Compound	Symmetry	Method	Result
orthorhombic lead selenide	Cmcm	r2SCAN+rVV10	cell volume V (Z = 4) 227.4 Å³; volume per atom 28.42 Å³
Fe2PtPd2Ni2	C2/m	EAM (force field)	cell volume V 178.0 Å³; number of atoms in the cell 14
M-yttrium tantalate	C2/c	r2SCAN+SOC	cell volume V (24 atoms) 294.1 Å³; volume per atom 12.25 Å³
CaLaPt4	F-43m	r2SCAN	cell volume V (24 atoms) 463.9 Å³; volume per atom 19.33 Å³